BiAu$_{2}$Mg (space group P4/mmm)
functional: r2SCAN meta-GGA
formation enthalpy: -0.25 eV atom⁻¹

InSbSe2 (space group P4/mmm)
functional: revTPSS
remark: doubtful: it includes the strain energy of another functional's geometry
formation enthalpy: -0.25 eV atom⁻¹

AgAlGeTe4 (space group I-4)
functional: HSE06 hybrid DFT
formation enthalpy: -0.32 eV atom⁻¹

HgRb$_{2}$FrF$_{6}$ (space group P2$_{1}$/c)
functional: r2SCAN meta-GGA
formation enthalpy: -2.29 eV atom⁻¹

La2SbSe (space group R-3m)
functional: vdW-DF3-opt1
remark: doubtful: it includes the strain energy of another functional's geometry
formation enthalpy: -1.66 eV atom⁻¹

MnRb$_{2}$Br$_{4}$ (space group I4/mmm)
functional: r2SCAN meta-GGA
remark: not the ground state
formation enthalpy: -1.79 eV atom⁻¹

SnAu$_{4}$Y (space group P4/mmm)
functional: PET-OMat-S (machine-learned potential)
formation enthalpy: -0.51 eV atom⁻¹

Zr$_{2}$Hf$_{2}$CN$_{2}$ (space group I-4m2), 1:1 superlattice
functional: LDA+SOC
remark: doubtful: it includes the strain energy of another functional's geometry
formation enthalpy: -1.50 eV atom⁻¹

AlIn$_{3}$N$_{3}$Sb (space group Pmm2)
functional: optB88-vdW
remark: doubtful: it includes the strain energy of another functional's geometry
formation enthalpy: -0.02 eV atom⁻¹

BiRbGeS$_{4}$ (space group P2$_{1}$/c)
functional: PBE0
formation enthalpy: -0.71 eV atom⁻¹

InAg$_{4}$Y (space group F-43m)
functional: SCAN+rVV10
formation enthalpy: -0.29 eV atom⁻¹

Ni$_{3}$LiO$_{4}$ (space group C2/m)
functional: r²SCAN+U
formation enthalpy: -1.37 eV atom⁻¹

Ni$_{5}$SiO$_{8}$ (space group C2/m)
functional: r²SCAN+U
formation enthalpy: -1.48 eV atom⁻¹

Zn$_{4}$PbS$_{3}$Se$_{2}$ (space group R3m)
functional: HSE06 hybrid DFT
formation enthalpy: -0.77 eV atom⁻¹

W$_{3}$NaTe$_{3}$ (space group P6$_{3}$/m)
functional: r²SCAN+rVV10
formation enthalpy: -0.28 eV atom⁻¹

CoMo$_{7}$ (space group R-3m)
functional: SevenNet-0 (machine-learned potential)
remark: not the ground state
formation enthalpy: 0.03 eV atom⁻¹

Au$_{2}$LaGe$_{2}$ (space group I4/mmm)
functional: rev-vdW-DF2
formation enthalpy: -0.62 eV atom⁻¹

LiAgNaSb (space group P6$_{3}$mc)
functional: HSE06 hybrid DFT
formation enthalpy: -0.42 eV atom⁻¹

AlB2-type TaB$_{2}$
functional: PET-OMat-S (machine-learned potential)
formation enthalpy: -0.64 eV atom⁻¹
experimental value: formation enthalpy -0.7231 eV/atom (298 K)

In$_{2}$Li$_{2}$SiS$_{6}$ (space group Cc)
functional: BLYP
formation enthalpy: -0.92 eV atom⁻¹

Pd$_{3}$TiSi$_{3}$ (space group P2$_{1}$/m), spin-unpolarized
functional: r2SCAN meta-GGA
formation enthalpy: -0.60 eV atom⁻¹

TaNb2S2Se4 (space group P3m1)
functional: rev-vdW-DF2
remark: doubtful: it includes the strain energy of another functional's geometry
formation enthalpy: -0.95 eV atom⁻¹

NaKFrAs (space group P-3m1)
functional: r²SCAN+D3(BJ)+SOC
remark: doubtful: it relaxed to a cell whose proportions differ from the given one's by over 8%
formation enthalpy: -0.49 eV atom⁻¹

TlCu$_{2}$BSe$_{4}$ (space group I-4)
functional: SG4
formation enthalpy: -0.11 eV atom⁻¹